First-principles data

Crystal  Space group  Case  Functional  Remark  Result
RhICl2  #12  -  HSE06  -  theoretical band gap 2.12 eV
VZn  Cmme  -  r²SCAN  -  net magnetic moment 0.00 μB/atom
Ba4Ni3C5  #12  -  r²SCAN  -  states at the Fermi level per eV per atom of its element (Ba 5d) 0.44; states at the Fermi level per eV per atom of its element (Ni 3d) 0.30; states at the Fermi level per eV per atom of its element (C 2p) 0.12
ZrNbGa6  P4/mmm  -  r²SCAN  -  unscreened plasma energy of free electrons 3.41 eV; least unscreened plasma energy over polarisations 3.06 eV; lowest plasmon 15.67 eV; sunlight absorbed by an opaque piece 47 %; daylight through a 10 nm film 15 %; width of hyperbolic range 0.00 eV
ZnIn2TeSe3  #1  point defect Va_Te  HSE06  -  transition level above valence band (+2/0) 0.40 eV; transition level below conduction band (+2/0) 1.25 eV
MgMnC2O6  R-3  -1.5% biaxial strain in the (10-10) plane  PBEsol  -  lowest optical phonon at the zone centre (negative if imaginary) 168.9 cm⁻¹
Fe3Pt4Ni2  C2/m  -  HSE06  doubtful: it includes the strain energy of another functional's geometry  formation energy -0.46 eV/atom
MgAu2  #139  -  r²SCAN  -  nearest neighbours (Mg–Au) 2.82 Å
antiperovskite Co3GaN  -  -  r²SCAN  -  states at the Fermi level 0.34 per eV per atom
(101)-oriented Pt8Al21 surface  #88  outermost layer Al, subsurface PtAl2  r²SCAN  -  work function 4.30 eV
ThCN  #12  -  r²SCAN  -  energy above hull 30 meV/atom; cohesive energy 7.26 eV/atom; density 8.42 g/cm³; formation energy with spin-orbit coupling -1.141 eV/atom
MgAgInSe2S  #1  P1 site ordering, fraction of unlike pairs = 56%  MACE-MPA-0 (machine-learned potential)  -  volume 27.2 Å³/atom